Calculated properties

tetragonal ordered HgSn0.5Si0.5As2 in I-42m, #121 / r²SCAN / wavenumber of the lowest-lying optical phonon at the Brillouin zone centre (negative if imaginary): 15.98 cm⁻¹